{"formula": "nickel zinc antimonide (Ni₄ZnSb)", "sg": "C2/m", "xc": "r2SCAN", "ΔHf [eV atom⁻¹]": -0.06}
{"formula": "Ca₅Si₃F", "sg": "I4/mcm", "xc": "r2SCAN", "μ_0M_s [T]": 0.053, "spin polarization ratio at the Fermi level [%]": -52}
{"formula": "HfZr₆In₅ intermetallic", "sg": "P2/m", "xc": "r2SCAN", "shear modulus G [GPa]": 40.6, "elastic modulus [GPa]": 107, "Poisson coefficient": 0.32, "crystal density [g/cc]": 8.13, "inverse volume compressibility [GPa]": 99.9, "universal anisotropy": 2.6}
{"formula": "PdAuSn intermetallic", "sg": "F4̄3m", "xc": "SevenNet-0 (machine-learned potential)", "wavenumber of the lowest-lying optical phonon at the Brillouin zone centre (negative if imaginary) [1/cm]": 76.45}